Calculated properties

PET-OMat-S (machine-learned potential) gives hexagonal CaRh₃SnGe [P6̄m2] an enthalpy of formation of -0.59 eV per atom.
r2SCAN+U+rVV10 gives triclinic In₂Cr₃F₈ [P1̄] an enthalpy of formation of -2.35 eV per atom.
DFT-HSE06 predicts that orthorhombic V₂BC [Amm2] has an enthalpy of formation of -0.67 eV per atom.
DFT-HSE06 gives monoclinic Y₃Cd₄Al₂ [C2/m] an enthalpy of formation of -0.44 eV per atom.
SevenNet-l3i5 (machine-learned potential) gives BaAgAuF6 [C2] an enthalpy of formation of -2.03 eV per atom.
DFT-r2SCAN predicts that monoclinic K₂GeSi₆O₁₅ [Cc] has an enthalpy of formation of -2.80 eV per atom.
DFT-r2SCAN predicts that monoclinic YMnGeO₅ [C2/c] has an enthalpy of formation of -2.58 eV per atom.
DFT-r2SCAN predicts that Ti2AlN [P4/nmm] has an enthalpy of formation of -1.14 eV per atom.
DFT-r2SCAN predicts that orthorhombic Ca₂IrCuAl₄ [Amm2] has an enthalpy of formation of -0.57 eV per atom.
DFT-PBEsol predicts that KTlSc4Te8 [R3m] has an enthalpy of formation of -1.01 eV per atom.
DFT-r2SCAN gives monoclinic Ti₃Pd₂Cu₂As₄ [Pm] an enthalpy of formation of -0.62 eV per atom.
DFT-r2SCAN gives a statistically disordered mixed crystal of MnIr₁₋ₓGaₓ (x = 0.5) [P4/mmm] an enthalpy of formation of -0.34 eV per atom.
Experimentally, Mg3N2 (Ia-3) has a formation enthalpy of -462 kJ/mol (298 K). RPA@r2SCAN predicts that anti-La2O3-type Mg₃N₂ has an enthalpy of formation of -0.80 eV per atom.
DFT-HSE06 gives orthorhombic V₅Ru₆Zn [Cmmm] (remark: doubtful: it includes the strain energy of another functional's geometry) an enthalpy of formation of -0.42 eV per atom.
revTPSS gives CaPd2P4 [I4/mmm] (remark: doubtful: it includes the strain energy of another functional's geometry) an enthalpy of formation of -0.51 eV per atom.
DFT-r2SCAN predicts that orthorhombic Ge₉Si [Imm2] has an enthalpy of formation of 0.00 eV per atom.